Computed values

Calculations on a (100) slab of Cd3Mg2Se2Te3 (space group I-4m2) (t_film = 6.7 Å) with HSE06 yield a theoretical bandgap of 2.42 eV.

Calculations on Cs3AlTe3 (space group P21/c) with r2SCAN+rVV10 yield a √⟨u²⟩ per Cartesian component for Cs at 298 K of 0.196 Å, a √⟨u²⟩ per Cartesian component for Al at 298 K of 0.147 Å and a √⟨u²⟩ per Cartesian component for Te at 298 K of 0.168 Å.

Calculations on CuMgYP2 (space group P3m1) with HSE06 with spin–orbit coupling yield an intrinsic σ/τ at 600 K of 0.0051 ×10¹⁸ per Ω m s and an intrinsic σ/τ at 900 K of 0.11 ×10¹⁸ per Ω m s.

Calculations on SnCa2Se3 (space group P-3m1) with r2SCAN+rVV10 and r2SCAN yield a Fröhlich α (electrons) of 1.36, a polaron binding energy E_pol (electron) of 31 meV, a polaronic electron mass of 0.35 m_e, a dimensionless Fröhlich hole–phonon coupling constant of 1.65, a h⁺ polaron binding energy of 36 meV and a polaronic hole mass of 0.52 m_e.

With r2SCAN+rVV10, we obtain for tetragonal Sr3Ti2O7(001) with a chalcopyrite CuAlTe2(001) overlayer a minimum atom–atom distance between film and substrate of 2.74 Å.

Calculations on Sn2HfO4 (space group P42/mbc) with HSE06 yield a theoretical direct gap Eg^dir of 2.68 eV and a theoretical Eg (with SOC) of 2.65 eV.

With r2SCAN+rVV10, we obtain for VCoSe4 (space group Cm) a solar absorptance αs (opaque) of 57 %, a luminous transmittance of a 10 nm thick film of 27 %, an energy width ΔE of the hyperbolic window of 0.00 eV and an average interband ε₂ between 800 and 2500 nm of 13.

Calculations on BiSF (space group Pnma) with r2SCAN with spin–orbit coupling yield an intrinsic σ/τ at 900 K of 0.00037 ×10¹⁸ per Ω m s.

With HSE06 with spin–orbit coupling, we obtain for free carriers (electrons) in NbCuS3 (space group Pnma) a highest power factor normalised by the relaxation time at 300 K of 13 ×10¹⁰ W/(m K² s), a highest power factor normalised by the relaxation time at 600 K of 25 ×10¹⁰ W/(m K² s) and a highest power factor normalised by the relaxation time at 900 K of 37 ×10¹⁰ W/(m K² s).

With HSE06, we obtain for a (100) film of Zr3Ga3Al (about 10 Å thick (on the ordered crystal's own axes), with In for the outermost Al) an E_vac − EF of 3.82 eV.

Calculations on Al3Mn2 (space group I4/mmm) with r2SCAN yield a plasma frequency of 3.96 eV, an RMS Fermi velocity of 4.96 ×10⁵ m/s, a ρ·λ of 16.9 ×10⁻¹⁶ Ω m², a lowest plasma frequency ωp of 2.52 eV, a maximum plasma energy ħω_p of 4.50 eV and a product of resistivity and electron mean free path along the most favourable axis of 13.4 ×10⁻¹⁶ Ω m².

Calculations on free holes in Mg4B6O13 (space group I-43m) with r2SCAN with spin–orbit coupling (remark: The holes are so heavy that they may hop rather than move in bands, which the calculation assumes) yield a Seebeck coefficient S at T = 600 K and doping concentration 1e+18 cm⁻³ of 865 μV/K, a Seebeck coefficient S at T = 600 K and doping concentration 1e+19 cm⁻³ of 666 μV/K, a Seebeck coefficient S at T = 600 K and doping concentration 1e+20 cm⁻³ of 468 μV/K and a Seebeck coefficient S at T = 600 K and doping concentration 1e+21 cm⁻³ of 268 μV/K.